Simulation summary

crystal	space group	case	functional	remark	result
potassium tetrabromoplatinate(II) (K2PtBr4)	No. 123	p-type carriers	r²SCAN with spin–orbit coupling	The undoped crystal's own electrons and holes change the coefficient by 10 μV/K or more up to 10¹⁸ per cm³ at 900 K, and the second set's often at heavier doping and lower temperature too. Those values hang on the gap, and on giving electrons and holes the same relaxation time. r2SCAN usually makes a gap too narrow. HSE06 gives these bands a gap of 2.53 eV	S at carrier concentration 1e+18 cm⁻³ and T = 600 K 763 μV/K; S at carrier concentration 1e+19 cm⁻³ and T = 600 K 564 μV/K; S at carrier concentration 1e+20 cm⁻³ and T = 600 K 367 μV/K; S at carrier concentration 1e+21 cm⁻³ and T = 600 K 177 μV/K
Fr3La(PO4)2	No. 164	-	r²SCAN	-	valence-band separation E_v1 − E_v2 0.00 eV
InTi4Se8	No. 216	-	r²SCAN with spin–orbit coupling	-	magnetocrystalline anisotropy coefficient -0.0003 MJ/m³; MCA energy -0.0002 meV per magnetic atom
BaYAuSe3	No. 63	-	r²SCAN with spin–orbit coupling	-	intrinsic Seebeck coefficient along the a axis at 900 K -156 μV/K; Seebeck coefficient along b at zero doping and T = 900 K -194 μV/K; undoped thermopower at 900 K with ∇T along c 366 μV/K
Mg2MnRh9	P4/mmm	-	r²SCAN	-	atomic volume 14.1 Å3/atom
AlTi4N3	No. 194	-	r²SCAN	-	real part of the dielectric function at 633 nm -10; optical dielectric constant (imaginary part, 633 nm) 30
CaMg2Cu2Sn2	No. 166	-	r²SCAN	-	spectral reflectance R(λ) at 450 nm 55 %; spectral reflectance R(λ) at 550 nm 47 %; spectral reflectance R(λ) at 633 nm 50 %; spectral reflectance R(λ) at 650 nm 49 %
olivine-type Mn2SiS4	No. 62	-	Boltzmann equation in r²SCAN	without scattering by spins	ratio of the largest to the smallest principal lattice thermal conductivity at 300 K calculated with r2SCAN 1.98; κ_lat along the lowest-conductivity axis (T = 300 K, r²SCAN) 1.69 W/(m K); κ_l,avg (300 K, phonon BTE, r2SCAN) 2.49 W/(m K)
CoTiV4O12	C2	-	r²SCAN+U and HSE06	-	ω_LO,max 993 cm^-1
Pmmn Ag3Sn(100) on Cmce Ta3I7(110)	-	-	r²SCAN+rVV10	this method failed a lab check: work of separation	W_sep 0.256 J/m2
Al4Ti3O12	No. 160	NSP calculation	r²SCAN+U	-	density 3.82 g/cm³
SrLa3Ni8	No. 160	-	r²SCAN	-	E_form -0.17 eV per atom
Ga3O3(AsO4)	No. 160	-	r²SCAN	-	arsenic 4p occupation number per atom 1.2; VBM-referenced center of mass of the occupied As 4p partial DOS -4.92 eV; oxygen 2p occupation number per atom 4.9; VBM-referenced center of mass of the occupied O 2p partial DOS -2.29 eV
KCr3S5	C2/m	-	PBEsol	not the ground state; doubtful: it relaxed to a cell whose proportions differ from the given one's by over 8%	computed energy of the lowest unoccupied state relative to the highest occupied state 0.172 eV
K3Tl3CoO8	R-3m	-	r²SCAN shifted to the HSE06 gap	-	computed excess of the optical onset over the energy gap 1.02 eV; photon energy at which the direct absorption coefficient reaches 10 μm⁻¹ 3.18 eV; direct optical absorption coefficient α at λ = 589 nm 0.30 per μm; maximum theoretical PV efficiency for a 0.5-micrometer-thick absorber (direct absorption only) 8.5 %
Na5InO4	No. 59	-	r²SCAN	-	B_0 56 GPa
Ca10Sb4O3	No. 139	-	r²SCAN	-	avg. Im ε_inter for λ from 800 to 2500 nm 9.3
Ir8SiO15	No. 1	middle pair	SG4	-	density of states within about 0.4 eV of the Fermi energy 0.573 states/eV per atom
InGaO3	R-3	In vacancy	r²SCAN with HSE06 band edges	further charges may be stable	unpaired electron count at charge +2 1; unpaired electron count at charge +1 2; unpaired electron count at charge -2 1; unpaired electron count at charge -3 0.00
Ru2Ir	No. 62	-	r²SCAN	-	atomic volume 13.7 Å3/atom
film of hexagonal Y5Ge3 (0001) on hexagonal WSe2 (0001)	-	-	r²SCAN+rVV10	this method failed a lab check: work of separation	W_sep 0.96 J/m2
tungsten dinitride (WN2)	No. 227	-	HSE06	-	electronic contribution to the dielectric constant 7.57; real part of the refractive index 2.75; birefringence 0.000; sub-gap reflectivity R 0.218; electronic polarisability 12.6 Å³ per formula unit
GeSi	P21	-	r²SCAN with spin–orbit coupling	-	spin-orbit splitting energy Δ_0 of the valence band 0.17 eV; energy separation of the spin-split valence bands 0.00 meV; conduction-band spin splitting Δ_c 0.00 meV
Cs2Ge2TeSeS4	P1	-	r²SCAN+D3(BJ)-ATM	-	direction-averaged optical dielectric constant 4.071; mean long-wavelength refractive index 2.018
SrCaAl	C2/m	-	r²SCAN	-	number of interstitial electrons per formula unit 0.04
CuAu5	No. 10	-	PBEsol	-	lattice parameter a 4.000 Å; b-axis length 4.024 Å; cell length c 6.422 Å; density 17.68 g/cm³; average nearest-neighbor distance 2.808 Å; angle between the a and c axes of the conventional cell 107.7 °
Ba4Zr3O10	I4/mmm	-	r²SCAN	-	ion-clamped dielectric constant (r²SCAN) 4.32
Li3HfV2Se6	C2/m	-	r²SCAN	-	n-type DOS effective mass 15 m_0; electron effective density of states (Nc) at 300 K 1.5e+21 per cm³; CB1–CB2 separation within the CBM spin channel 0.84 eV; hole eff. mass 2.7 m_0; density-of-states mass m_d* for holes 3.3 m_0; VB effective density of states at 300 K 1.5e+20 per cm³
TaIr	No. 11	-	r²SCAN	-	EFG tensor eigenvalue V_zz for Ta 5.71 ×10²¹ V/m²; magnitude of e²qQ/h at the Ta site 437 MHz; max. NQR freq. (Ta) 88.6 MHz
Eu2ScNbO7	No. 74	europium-151 Mössbauer spectra	r²SCAN	-	mean isomer shift δ with respect to EuF3 0.1 mm/s
YAgTeSe	P2/m	-	LDA	-	computed energy gap 0.44 eV
alfredopetrovite (Al2(SeO3)3·6H2O)	-	-	r²SCAN+rVV10	-	aluminum 3p occupation number per atom 0.7; VBM-referenced center of mass of the occupied Al 3p partial DOS -4.82 eV; hydrogen 1s occupation number per atom 0.4; VBM-referenced center of mass of the occupied H 1s partial DOS -7.06 eV; selenium 4p occupation number per atom 2.1; VBM-referenced center of mass of the occupied Se 4p partial DOS -4.41 eV